Formula	Symmetry	Theory	Volume [Å3/atom]
Zr2Ge	I4/mcm	PET-MAD-S 1.6 (machine-learned potential)	20.2